DFT results

B1 cadmium oxide was studied in r2SCAN0, where its cell volume V (Z = 4) equals 102.2 Å³. Co2 Mg1 Nb1 in No. 225 was studied in DFT (PBEsol), where its cell volume V (Z = 4) equals 212.5 Å³. Li1 O2 Rb1 Zn1 in No. 119 was studied in DFT (PBEsol), where its cell volume V equals 138.2 Å³ and its number of formula units Z equals 2. ZnAl2S4 in I-4 was studied in r2SCAN meta-GGA, where its cell volume V (Z = 2) equals 292.0 Å³ and its volume per atom equals 20.86 Å³. C3 Nb2 Ta1 in No. 10 was studied in DFT (PBEsol), where its cell volume V (12 atoms) equals 131.9 Å³. Cs2 Ge3 S8 Zn1 in No. 14 was studied in vdW-DF2 (remark: it relaxed far from the starting structure), where its cell volume V equals 1695 Å³, its number of atoms in the cell equals 56 and its volume per atom equals 30.27 Å³. Within DFT (PBEsol), Al1 Ga2 N3 in No. 9 is found to have a cell volume V (24 atoms) of 265.5 Å³. La2 Mg1 O6 V1 in No. 148 was studied in r2SCAN meta-GGA, where its cell volume V (hexagonal axes) equals 356.2 Å³ and its number of formula units Z equals 3.